Simulation summary

Compound; Space group; Theory; HSE06 conduction-band complexity factor; Smallest principal electron effective mass (HSE06) [m0]; HSE06 conduction-band effective mass in the heavy-mass direction [m0]; Smallest HSE06 direct gap between the first and second conduction bands near the band edge [eV]; Assured HSE06 conduction-band complexity factor; Assured HSE06 electron DOS effective mass [m0]
Sr3Ga2O6; I4/mmm; HSE06 hybrid DFT; 1.1; 0.32; 0.92; 1.55; 1.1; 0.44
Sr3Ge2P4; P21/c, monoclinic; HSE06 hybrid DFT; 3.6; 0.42; 3.08; 0.00; 3.1; 1.07
Ag2ZnSnS4; I-42m; HSE06 hybrid DFT; 0.9; 0.18; 0.23; 2.07; 0.9; 0.19
GaGeSe; R-3m; HSE06 hybrid DFT; 0.9; 0.11; 0.13; 1.02; 0.9; 0.12